Simulation summary

According to PBEsol+DMFT at 600 K, chromium tantalum nitride (CrTa17N9) in P1 has a magnetic-ion contribution to the states at the poorer edge of the DMFT gap (0 if there is no gap or a wide band sets it) of 0.00 %. At the DFT-HSE06 level, potassium thallium oxide (KTlO) in C2/m ([100] axis strained by +1.6%, remaining dimensions unchanged) shows a computed Eg of 1.9 eV. According to r2SCAN + SOC, conduction electrons in silver aluminum disulfide (AgAlS2) in P3m1 has a S (900 K, doping 1e+18 cm⁻³) of -682 μV/K, a S (900 K, doping 1e+19 cm⁻³) of -484 μV/K, a S (900 K, doping 1e+20 cm⁻³) of -292 μV/K and a S (900 K, doping 1e+21 cm⁻³) of -119 μV/K. At the DFT-r2SCAN level, Ca3NbAs3O in Pnma shows an electric field gradient Vzz at Nb of -5.69 ×10²¹ V/m², a Nb quadrupolar asymmetry parameter ηQ of 0.28, a modulus of the niobium nuclear quadrupole coupling e²Qq/h of 44.0 MHz, a max. NQR freq. (Nb) of 7.29 MHz, an electric field gradient Vzz at O of 0.30 ×10²¹ V/m² and an O quadrupolar asymmetry parameter ηQ of 0.39. According to DFT-r2SCAN, Ta5W4Mo in P4/mmm has an Im ε_inter at ħω = 0.5 eV of 25, an Im ε_inter at ħω = 0.75 eV of 22, an Im ε_inter at ħω = 1 eV of 22, an Im ε_inter at ħω = 1.25 eV of 23, an Im ε_inter at ħω = 1.5 eV of 23 and an Im ε_inter at ħω = 2 eV of 14. At the DFT-r2SCAN level, the Rh-Sn compound RhSn2 in I4/mcm shows a bulk modulus of 123 GPa. At the DFT-r2SCAN level, zinc beryllium selenide (ZnBe4Se5) in I-4 (temperature: 300, grain: 20) shows a κL along the highest-κ direction at 300 K (r2SCAN, BTE) of 25.74 W m⁻¹ K⁻¹, a mean κ_lat at 300 K with no phonon–isotope scattering (r2SCAN phonon BTE) of 30.52 W m⁻¹ K⁻¹, a Γ_4ph/Γ_total of heat-carrying phonons at 300 K (r2SCAN, BTE) of 5.5 %, a MFP below which phonons contribute 50% of κ_lat at 300 K (r²SCAN, BTE) of 223.9 nm, a lattice contribution to the thermal conductivity along a at 300 K (Boltzmann transport, r2SCAN functional) of 25.74 W m⁻¹ K⁻¹ and a BTE-calculated b-direction phonon thermal conductivity κph at 300 K in r2SCAN of 25.74 W m⁻¹ K⁻¹. According to DFT-PBEsol, the V-Al compound VAl2 in Cmmm has a bulk modulus of 131 GPa. At the DFT-r2SCAN level, a neutral Ag vacancy (V_Ag) in silver copper fluoride (AgCuF3) in P-1 (Wyckoff 2i, x = 0.46, y = 0.01, z = 0.75, silver-rich growth) shows an energy of formation with atoms fixed at their unrelaxed positions of 1.34 eV. At the r2SCAN+U level, BaNiO2 in P4/nmm shows a maximum on-site magnetic moment of 1.62 μ_B, a saturation magnetisation μ_0M_s of 0.00 T and an E(lowest non-FM order) − E(FM) of -16.2 meV per magnetic atom. At the MGGAC level, the Ti-Nb-Fe compound Ti3NbFe2 in P4/mmm shows a computed Eg of 0.0 eV. According to DFT-r2SCAN, calcium scandium palladium germanide (CaSc2Pd4Ge4) in Immm has an elastic stiffness constant C44 of 58.0 GPa, an elastic stiffness constant C55 of 58.0 GPa and an elastic stiffness constant C66 of 70.1 GPa.